Calculated properties

PET-OMat-S (machine-learned potential) gives C49 TiSi2 in Cmcm a conventional cell volume of 172.6 Å³ and a number of atoms in the cell of 12.
HSE06 gives orthorhombic SmAlO3 in Pnma a conventional cell volume of 208.4 Å³ and a number of atoms in the cell of 20.
r2SCAN+SOC gives trigonal Y2Pt3PdGa2 in P3m1 a conventional cell volume (8 atoms) of 148.9 Å³.
r²SCAN predicts that triclinic SrCuAsF7 in P-1 has a conventional cell volume of 278.8 Å³ and a number of formula units Z of 2.
MS1 gives cubic TlHgF3 in Pm-3m a conventional cell volume of 95.74 Å³, a number of atoms in the cell of 5 and a volume per atom of 19.15 Å³.
r²SCAN predicts that tetragonal TmPaN2Se in I4mm has a conventional cell volume of 179.8 Å³ and a number of formula units Z of 2.
r2SCAN+U gives triclinic Ba6Mo5O20(BO3) in P-1 a conventional cell volume (Z = 2) of 1189 Å³.
LDA predicts that rhombohedral Sc2O3 in R-3 has a conventional cell volume (hexagonal axes) of 353.8 Å³, a number of atoms in the cell of 30 and a volume per atom of 11.79 Å³.